First-principles data

[r2SCAN] SrPt2Sb2 (P4/nmm): mean Bader charge (Sr) = 1.46 e, mean Bader charge (Pt) = -1.05 e, mean Bader charge (Sb) = 0.33 e
[r2SCAN] TaNb2Mo (F-43m): mean Bader charge (Ta) = 0.14 e, mean Bader charge (Nb) = 0.28 e, mean Bader charge (Mo) = -0.70 e
[r²SCAN+rVV10] YbAl2Cl8 (I41/acd, #142): mean Bader charge (Yb) = 1.62 e, mean Bader charge (Al) = 2.46 e, mean Bader charge (Cl) = -0.82 e
[r2SCAN] TbMoO4Cl (C2/m, #12): mean Bader charge (Tb) = 2.27 e, mean Bader charge (Mo) = 2.77 e, mean Bader charge (O) = -1.08 e, mean Bader charge (Cl) = -0.74 e
[r2SCAN] Ba4B11O20F (Cmc21): mean Bader charge (Ba) = 1.70 e, mean Bader charge (B) = 2.43 e, mean Bader charge (O) = -1.63 e, mean Bader charge (F) = -0.85 e
[r²SCAN+rVV10] CsAuP2S7 (C2/c, #15): mean Bader charge (Cs) = 0.85 e, mean Bader charge (Au) = 0.45 e, mean Bader charge (P) = 1.69 e, mean Bader charge (S) = -0.67 e
[r2SCAN] Y3Rh9In3Si2 (P-62m): mean Bader charge (Y) = 1.74 e, mean Bader charge (Rh) = -0.91 e, mean Bader charge (In) = 0.49 e, mean Bader charge (Si) = 0.75 e
[r²SCAN+rVV10] Y2AgBi4 (P-4m2, #115): mean Bader charge (Y) = 1.65 e, mean Bader charge (Ag) = -0.58 e, mean Bader charge (Bi) = -0.68 e
[r2SCAN] Ba2SrTc2N6 (C2/m, #12): mean Bader charge (Ba) = 1.54 e, mean Bader charge (Sr) = 1.58 e, mean Bader charge (Tc) = 1.51 e, mean Bader charge (N) = -1.28 e
[r2SCAN] Nb3Ru4Ge (R-3m, #166): mean Bader charge (Nb) = 1.16 e, mean Bader charge (Ru) = -0.89 e, mean Bader charge (Ge) = 0.07 e
[r2SCAN] Mg6RhAg2 (P-3m1): mean Bader charge (Mg) = 1.35 e, mean Bader charge (Rh) = -2.38 e, mean Bader charge (Ag) = -2.87 e
[r2SCAN] Nb6Pd5Au (Immm): mean Bader charge (Nb) = 0.91 e, mean Bader charge (Pd) = -0.86 e, mean Bader charge (Au) = -1.12 e